Simulation summary

DFT (r2SCAN) predicts that tetragonal Cu1 O1 Sc2 Zr1 [P4/mmm, No. 123] has a CIELAB lightness L* of 76, a colour parameter a* of 2, a b* of -5 and a colour coordinate C* (CIELAB) of 5. DFT (r2SCAN) predicts that tetragonal Al2 Mn1 Ta1 [P4mm, No. 99] has a CIELAB lightness L* of 78, a colour parameter a* of -1, a b* of -3 and a colour coordinate C* (CIELAB) of 3.